First-principles data

According to HSE06+D3, Li₂Mg₂S₃ [P6₃/mmc, #194] has a volume of the conventional unit cell of 217.0 Å³ and a number of formula units Z of 2.